DFT results

In₂GaF₅ (space group I4mm, tetragonal) by DFT (LDA) → unit cell volume 280.2 Å³, number of formula units Z 2
MgCd₃Zn₂S₆ (space group P3m1, trigonal) by PET-OMat-S (machine-learned potential) → unit cell volume 283.3 Å³, number of formula units Z 1
Ba₂PdCuZn₆ (space group Fm3̄m, cubic) by DFT (r2SCAN) → unit-cell volume (40 atoms) 901.6 Å³
zinc(II) oxide (ZnO) (space group P6₃/mmc, hexagonal) by MACE-MPA-0+D3(BJ) (machine-learned potential) → volume of the unit cell 55.18 Å³, number of formula units Z 2
LaMg3Ir (space group P21/m) by r²SCAN+rVV10 → unit cell volume (10 atoms) 230.8 Å³
Ti2V3Pd (space group R-3m) by AM05 → volume of the conventional unit cell (hexagonal axes, 18 atoms) 262.1 Å³, volume per atom 14.56 Å³
GeSn₃O₄ (space group Amm2, orthorhombic) by rVV10 → unit-cell volume (16 atoms) 285.8 Å³, volume per atom 17.86 Å³
metatelluric acid (H₂TeO₄) (space group P2₁2₁2₁, orthorhombic) by SevenNet-l3i5+D3(BJ) (machine-learned potential) → unit cell volume (28 atoms) 320.7 Å³
GaAlF₄ (space group C2/m, monoclinic) by r²SCAN+rVV10 → cell volume V 312.5 Å³, number of formula units Z 4, volume per atom 13.02 Å³
Hg₃SSe₂ (space group P3̄m1, trigonal) by DFT (r2SCAN) → volume of the unit cell 137.4 Å³, number of atoms in the cell 6
rock-salt GeSe (space group Fm-3m) by r²SCAN+D4 → volume of the unit cell 175.2 Å³, number of atoms in the cell 8
MnIn31O32 (space group I4mm) by DFT (r2SCAN) → unit-cell volume (128 atoms) 2319 Å³
Pb6CdZnSe8 (space group P2/m) by DFT-PBE → cell volume V (16 atoms) 449.2 Å³
ScMgH₄ (space group P4/mmm, tetragonal) by DFT (r2SCAN) → conventional cell volume 53.16 Å³, number of atoms in the cell 6, volume per atom 8.860 Å³
Pt3Cu2Au (space group P-3m1) by DFT (r2SCAN) → volume of the unit cell 87.30 Å³, number of formula units Z 1, volume per atom 14.55 Å³
Zn₂STe (space group P3m1, trigonal) by DFT-PBEsol → volume of the conventional unit cell 93.72 Å³, number of formula units Z 1
In6AlGaP8 (space group P1) by DFT-PBE → unit cell volume (16 atoms) 399.1 Å³, volume per atom 24.95 Å³
MgScCu (space group Cmcm, orthorhombic) by MACE-MPA-0 (machine-learned potential) → cell volume 224.4 Å³, number of atoms in the cell 12
Cd₂Sn₃O₈ (space group C2/m, monoclinic) by DFT-PBEsol → unit-cell volume (Z = 2) 354.4 Å³
rock-salt lanthanum phosphide by PET-OMAD-S (machine-learned potential) → volume of the unit cell 215.4 Å³, number of atoms in the cell 8
Ga₄AlSb₅ (space group Imm2, orthorhombic) by MACE-MPA-0 (machine-learned potential) → unit cell volume 596.4 Å³, number of formula units Z 2, volume per atom 29.82 Å³
Cu₁₅Zn₂₀FeS₃₆ (space group P3m1, trigonal) by DFT (r2SCAN) → cell volume V 1336 Å³, number of atoms in the cell 72
Cd₄Zn₃S₆Se (space group R3m, rhombohedral) by vdW-DF2 → volume of the unit cell (hexagonal axes, Z = 3) 1083 Å³
Ta₂Nb₃N₅ (space group C2/m, monoclinic) by SevenNet-l3i5 (machine-learned potential) → unit cell volume (20 atoms) 222.0 Å³
Al₅P₄Sb (space group Cm, monoclinic) by DFT-PBEsol → cell volume V (20 atoms) 438.8 Å³
As8S9 (space group R-3m) by r²SCAN+D3(BJ) → volume of the conventional unit cell (hexagonal axes) 1053 Å³, number of formula units Z 3, volume per atom 20.64 Å³
Sc₂HfAlC (space group P4/mmm, tetragonal) by DFT (LDA) → unit cell volume 85.20 Å³, number of atoms in the cell 5
AcInSi (space group I4₁md, tetragonal) by DFT (r2SCAN) → conventional cell volume 334.3 Å³, number of atoms in the cell 12
HfZrO4 (space group Pmmn) by PET-OMAD-S (machine-learned potential) → unit cell volume 131.7 Å³, number of atoms in the cell 12
AuAlGeSe₄ (space group I4̄, tetragonal) by DFT (r2SCAN) → volume of the conventional unit cell 356.3 Å³, number of formula units Z 2
KSnAs (space group P63mc) by optB86b-vdW → unit cell volume (6 atoms) 189.8 Å³
Ga₅As₂Bi₃ (space group I4̄m2, tetragonal) by DFT-PBEsol → unit cell volume (20 atoms) 557.2 Å³